Calculated properties

[PET-OMAD-S (machine-learned potential)] Mg4Se3S (Pm-3m): coefficient of linear expansion at room temperature averaged over the three principal axes = 17.37 ppm/K, Grüneisen coefficient at a temperature of 300 K = 1.751, heat capacity at constant pressure (300 K) = 192.16 J/(mol K), standard entropy at 298.15 K = 256.16 J/(mol K)
[PBEsol, quasi-harmonic to first order, at constant pressure] Ta2NbN3 (P-62m): PBEsol specific heat at constant pressure at room temperature = 111.6 J/(mol K)
[PET-OMAD-S (machine-learned potential)] VCoSi (F-43m): wavenumber of the lowest-lying optical phonon at the Brillouin zone centre (negative if imaginary) = 314.7 1/cm, coefficient of linear expansion at room temperature averaged over the three principal axes = 6.057 ppm/K, Grüneisen coefficient at a temperature of 300 K = 1.311, heat capacity at constant pressure (300 K) = 63.93 J/(mol K), standard entropy at 298.15 K = 60.60 J/(mol K)
[PBEsol] K3Ba (Fm-3m) (remark: doubtful): coefficient of linear expansion at room temperature averaged over the three principal axes = 48.29 ppm/K, Grüneisen coefficient at a temperature of 300 K = 1.124, heat capacity at constant pressure (300 K) = 107.48 J/(mol K)
[PBEsol, quasi-harmonic to first order, at constant pressure, with the electrons' part, if any] KBaP (P63/mmc): PBEsol specific heat at constant pressure at room temperature = 75.9 J/(mol K)
[PBEsol, harmonic] ZrPtSn (Pnma), element: Sn: ω_upper/ω_lower for the first phonon band gap (PBEsol, 1 if none) = 1, PBEsol zero-point energy = 25.5 meV per atom, vibrational entropy at 298 K (PBEsol) = 115.8 J/(mol K), average Sn vibrational frequency (PBEsol) = 160 1/cm, average force constant of the Sn atoms from DFT-PBEsol = 207 N/m, single-axis r.m.s. vibration amplitude of tin at 0 K calculated with the PBEsol functional = 0.0343 Å
[PET-OMAD-S (machine-learned potential)] Co2HfSi2 (I4/mmm): wavenumber of the lowest-lying optical phonon at the Brillouin zone centre (negative if imaginary) = 138.2 1/cm, coefficient of linear expansion at room temperature averaged over the three principal axes = 8.556 ppm/K, Grüneisen coefficient at a temperature of 300 K = 1.785, heat capacity at constant pressure (300 K) = 107.55 J/(mol K), standard entropy at 298.15 K = 121.90 J/(mol K)
[PBEsol] Al4PSb3 (R3m): wavenumber of the lowest-lying optical phonon at the Brillouin zone centre (negative if imaginary) = 41.99 1/cm, coefficient of linear expansion at room temperature averaged over the three principal axes = 4.042 ppm/K, Grüneisen coefficient at a temperature of 300 K = 0.515, heat capacity at constant pressure (300 K) = 179.60 J/(mol K), standard entropy at 298.15 K = 243.36 J/(mol K)
[PBEsol] ilmenite sodium antimonate (NaSbO3): wavenumber of the lowest-lying optical phonon at the Brillouin zone centre (negative if imaginary) = 151.0 1/cm, coefficient of linear expansion at room temperature averaged over the three principal axes = 13.54 ppm/K, Grüneisen coefficient at a temperature of 300 K = 1.143, heat capacity at constant pressure (300 K) = 97.00 J/(mol K), standard entropy at 298.15 K = 98.00 J/(mol K)
[PET-OMAD-S (machine-learned potential)] niccolite (nickel arsenide) (NiAs), at 2 GPa: wavenumber of the lowest-lying optical phonon at the Brillouin zone centre (negative if imaginary) = 135.9 1/cm, coefficient of linear expansion at room temperature averaged over the three principal axes = 12.77 ppm/K, Grüneisen coefficient at a temperature of 300 K = 2.045, heat capacity at constant pressure (300 K) = 48.02 J/(mol K), standard entropy at 298.15 K = 67.10 J/(mol K); vs experiment: NiAs (P63/mmc) at ambient pressure: standard entropy 45.4 J/(mol K) (298.15 K)
[PBEsol] HfZrN2 (P4/mmm): coefficient of linear expansion at room temperature averaged over the three principal axes = 6.118 ppm/K, Grüneisen coefficient at a temperature of 300 K = 1.807, heat capacity at constant pressure (300 K) = 80.08 J/(mol K), standard entropy at 298.15 K = 81.72 J/(mol K)
[PBE] MgO (Fm-3m): coefficient of linear expansion at room temperature averaged over the three principal axes = 11.49 ppm/K, Grüneisen coefficient at a temperature of 300 K = 1.584, heat capacity at constant pressure (300 K) = 38.48 J/(mol K), standard entropy at 298.15 K = 28.94 J/(mol K); vs experiment: linear thermal expansion coefficient 13.5 10⁻⁶/K (mean value), Grüneisen parameter 1.541 (rock salt, 300 K), heat capacity 37.38 J/(mol K) (300 K), standard entropy 6.55 cal/(mol K) (298 K, heat capacity integration)